First-principles data

r²SCAN run on Pd4InAl3 (R3) finished: unscreened Drude plasma frequency ħω_p = 4.46 eV, lowest plasmon energy ħω_pl = 16.83 eV, localised surface plasmon Q factor (−ε_1/ε_2) for 633 nm light = 0.21, solar absorptance at zero transmittance = 42 %, visible light transmittance of a 10 nm film = 29 %, width of the energy range where the principal components of Re ε differ in sign = 0.00 eV
MACE-MPA-0 (machine-learned potential) run on BeGePAs (I212121), neutral P vacancy, 64-atom cell, from the pure elements finished: formation enthalpy = 2.06 eV
r2SCAN with HSE06 band edges run on Al₄CO₄ (Cmc2₁, #36), Al monovacancy (V_Al), crystallographic site 8b, atomic coordinates (0.23, 0.34, 0.79) (remark: further charges may be stable) finished: 0–0 transition energy for hole capture starting from charge state 0 = 2.64 eV, lattice relaxation energy for hole capture by the 0 charge state = 1.46 eV, mean phonon energy of the q → q + 1 hole-capture transition with q = 0 = 79 meV, lower limit of the Huang-Rhys parameter for hole capture at q = 0 = 18.5, classical NMP hole-capture barrier (initial charge state 0) = 0.24 eV, peak emission energy E_em for hole capture at charge 0 (if radiative) = 1.18 eV
HISS run on Sc5Co4Cu (P4/mmm), (110) surface, 6.5 Å film finished: work function Φ = 3.56 eV
PET-OMat-S (machine-learned potential) run on KNaTiF6 (P312), +3% biaxial strain in the (10-10) plane finished: strain energy per atom = 3.200 meV/atom, average in-plane stress (tensile positive) = 0.952 GPa
r²SCAN run on Cu₂UGe₂ (I4/mmm, #139) finished: N(E_F) including spin-orbit coupling = 0.42 per eV per atom
r²SCAN run on SnZnCu₂Se₂S₂ (Fmm2, #42) finished: ρ_calc = 5.17 g/cc, energy above the lowest-energy combination of other phases = 21 meV/atom, cohesion energy = 3.45 eV atom⁻¹
r2SCAN with spin–orbit coupling run on C₈H₂₂I₆N₂Pb (P2₁/c, #14) finished: r2SCAN E_g w/ SOC = 1.77 eV
r2SCAN+rVV10 run on Bi₂ZrBa (R3̄m, #166) finished: ⟨V_Bader⟩(Ba) = 29.5 Å^3, ⟨V_Bader⟩(Zr) = 17.9 Å^3, ⟨V_Bader⟩(Bi) = 44.2 Å^3
PBE0-1/3 run on AlGaSSe₂ (Cc, #9), neutral Al antisite on the Ga site (Al_Ga), supercell of 30 atoms finished: calculated largest spacing between adjacent energy levels near the Fermi level = 4.582 eV, calculated gap between the highest occupied and lowest unoccupied levels = 4.582 eV
r2SCAN+rVV10 run on Fm-3m Pt(111) on Fm-3m Ni(111), fit 2 finished: separation work = 4.35 J/m2, minimum atom–atom distance between film and substrate = 2.41 Å, ΔΦ (Pt relative to Ni) = 0.875 eV
r²SCAN run on CuLi₂O₂ (Immm, #71), T = 300 K finished: a-axis κ_ph within one 100 nm crystallite = 26 W/m-K, lattice contribution to the thermal conductivity along b within one grain of size 100 nm = 10 W/m-K, phonon thermal conductivity in the c direction inside one 100 nm grain = 11 W/m-K